Calculations on hcp Ni in P63/mmc with r2SCAN meta-GGA yield a unit-cell volume of 21.11 Å³ and a number of atoms in the cell of 2.